First-principles data

- triclinic NbCrPt14 in P-1: DFT-PBEsol (remark: another spin order may be lower) total spin moment per formula unit 1.79 μB
- tetragonal Pd2ThS4 in I4_1/a: r²SCAN+rVV10 total spin moment per formula unit 0.00 μB
- rhombohedral LiFeHfTiO6 in R3: WC (remark: another spin order may be lower) total spin moment per formula unit 5.0 μB
- trigonal cobalt antimonate (CoSb2O6) in P-31m: r²SCAN+U total spin moment per formula unit 0.00 μB
- cubic BaFeO3: SCAN+rVV10 total spin moment per formula unit 4.00 μB
- tetragonal Ba2LaSc2O6 in I4/mmm: DFT (r2SCAN) (remark: the magnetic order is undecided) total spin moment per formula unit 0.71 μB
- Ge2TeS3 in I-4: DFT (r2SCAN) total spin moment per formula unit 0.00 μB
- monoclinic Ir2Si3Te in P2_1: HSEsol total spin moment per formula unit 0.00 μB
- L12 Fe3Ga: DFT (r2SCAN) total spin moment per formula unit 7.19 μB
- monoclinic Fe2Pt3Ni4 in C2/m: DFT (r2SCAN) (remark: another spin order may be lower) total spin moment per formula unit 10.54 μB
- orthorhombic Ba2AuCd5 in Amm2: DFT (r2SCAN) total spin moment per formula unit 0.00 μB
- rhombohedral Sr3ErRhO6 in R-3c: r²SCAN+rVV10 (remark: 4f moments left out) total spin moment per formula unit 0.00 μB
- inverse Heusler Fe2NiGa: r²SCAN+rVV10 total spin moment per formula unit 5.29 μB
- monoclinic La2Ir2Zn in C2/c: DFT (r2SCAN) total spin moment per formula unit 0.00 μB
- orthorhombic Cs2NiSbAs in Amm2: DFT (r2SCAN) total spin moment per formula unit 0.00 μB
- Heusler MnFe2Si: DFT-PBEsol (remark: other calculations of this phase find no net moment) total spin moment per formula unit 3.00 μB
- trigonal V3S3Se2Te in P3m1: r²SCAN+D3(BJ) (remark: another spin order may be lower) total spin moment per formula unit 2.99 μB
- PbLu3V4O16 in I-4: DFT (r2SCAN) total spin moment per formula unit 0.00 μB
- hexagonal Hf2BeGeTe in P-6m2: r²SCAN+rVV10 total spin moment per formula unit 0.00 μB
- monoclinic Co2Pt2Al in C2/m: LDA (VWN) (remark: another spin order may be lower) total spin moment per formula unit 3.06 μB
- rocksalt thulium phosphide: DFT-PBE (remark: 4f moments left out) total spin moment per formula unit 0.00 μB
- cubic AuInV4Se8 in F-43m: DFT (r2SCAN) (remark: another spin order may be lower) total spin moment per formula unit 7.98 μB
- AgCuF6 in R-3: HSE06+D3 total spin moment per formula unit 0.00 μB
- Fe6PtGe in P4/mmm: DFT-PBE (remark: another spin order may be lower) total spin moment per formula unit 14.59 μB
- gamma-Fe2WO6: r²SCAN+U total spin moment per formula unit 0.00 μB
- tetragonal KPt2Ge5 in I4/mcm: DFT (r2SCAN) total spin moment per formula unit 0.00 μB
- HfTi2N4 in P2/c: DFT (r2SCAN) total spin moment per formula unit 0.00 μB
- cubic LiTa3N4 in Pm-3m: DFT (r2SCAN) total spin moment per formula unit 0.00 μB
- triclinic Ag8CuMg15Ga7TiS32 in P1: r²SCANh total spin moment per formula unit 0.00 μB
- tetragonal cadmium telluride (CdTe) in P4/nmm: r²SCAN+rVV10 total spin moment per formula unit 0.00 μB
- monoclinic CrPd3Co2O6 in C2/m: DFT (LDA) (remark: another spin order may be lower) total spin moment per formula unit 2.93 μB
- hexagonal RbSrAs in P-6m2: r²SCAN+rVV10 total spin moment per formula unit 0.00 μB